Simulation summary

Task: estimate the DFT-PBEsol result for K4InI5 [I4/m].
Answer: cell volume (Z = 2) 847.2 Å³ and volume per atom 42.36 Å³

Q: What does DFT-r2SCAN give for Fe$_2$HfB$_4$ [Immm]?
A: The cell volume (14 atoms) is 128.4 Å³.

Task: estimate the DFT-PBE result for AuLiB$_2$C$_2$ [P$\bar{3}$m1].
Answer: cell volume (Z = 1) 75.01 Å³

Task: estimate the DFT-r2SCAN result for SrNb2O4 [Pbcm].
Answer: cell volume (Z = 4) 375.2 Å³ and volume per atom 13.40 Å³

Task: estimate the DFT-PBE result for ZrSi4Ge5 [Imm2].
Answer: cell volume (20 atoms) 479.9 Å³

Task: estimate the r2SCAN+U result for RuTiFeO$_6$ [Cmmm].
Answer: cell volume (36 atoms) 378.4 Å³

Task: estimate the DFT-HSE06 result for aluminum(II) oxide [Imm2].
Answer: cell volume (8 atoms) 116.5 Å³

Q: What does DFT-r2SCAN give for Ca3AlO4F [I4/mcm]?
A: The cell volume is 435.1 Å³ and the number of formula units Z is 4.

Q: What does r2SCAN+rVV10 give for BiLiS [P2$_1$/m]?
A: The cell volume (6 atoms) is 145.9 Å³.

Q: What does LAK give for CsCl-type AlPd?
A: The cell volume (2 atoms) is 29.55 Å³ and the volume per atom is 14.77 Å³.

Task: estimate the MACE-MPA-0 (machine-learned potential) result for rhombohedral LaAlO3 [R-3c].
Answer: cell volume (hexagonal axes, 30 atoms) 335.2 Å³

Task: estimate the optPBE-vdW result for Ca3Mg2Cu2P4 [P-3m1].
Answer: cell volume 220.7 Å³ and number of formula units Z 1

Q: What does PBE+D3(BJ) give for CdO [Fm-3m]?
A: The cell volume (8 atoms) is 105.2 Å³.

Task: estimate the DFT-r2SCAN result for Ag$_2$Ca$_4$O [I4/mmm].
Answer: cell volume 342.9 Å³ and number of formula units Z 2

Task: estimate the vdW-DF3-opt2 result for Zr$_2$Te$_3$Se [Cm].
Answer: cell volume 302.1 Å³ and number of formula units Z 2

Q: What does r2SCAN+rVV10 give for Bi$_3$ScBa$_3$ [Cmce]?
A: The cell volume (56 atoms) is 2359 Å³ and the volume per atom is 42.13 Å³.

Q: What does DFT-r2SCAN give for GaNi$_4$Pr [Cmmm]?
A: The cell volume (12 atoms) is 172.9 Å³ and the volume per atom is 14.41 Å³.

Q: What does DFT-r2SCAN give for CuTaBr$_2$F [Pmmm]?
A: The cell volume (Z = 1) is 112.5 Å³.

Task: estimate the MACE-MPA-0 (machine-learned potential) result for Cu2GeSe3 [Cc].
Answer: cell volume (Z = 4) 533.2 Å³

Task: estimate the DFT-r2SCAN result for Ga$_3$CuAs$_2$Se$_2$ [P$\bar{4}$m2].
Answer: cell volume (Z = 1) 178.4 Å³

Q: What does DFT-r2SCAN give for Cs$_3$PO$_3$S [P2$_1$/m]?
A: The cell volume is 422.1 Å³, the number of atoms in the cell is 16 and the volume per atom is 26.38 Å³.

Task: estimate the MEAM (force field) result for hcp Ag [P63/mmc].
Answer: cell volume 33.80 Å³ and number of atoms in the cell 2

Task: estimate the DFT-r2SCAN result for RbVOBr2Cl2 [C2].
Answer: cell volume (Z = 2) 398.3 Å³ and volume per atom 28.45 Å³

Task: estimate the r2SCAN+rVV10 result for In$_2$Ba$_3$O$_5$I$_2$ [I4/mmm].
Answer: cell volume 519.8 Å³ and number of formula units Z 2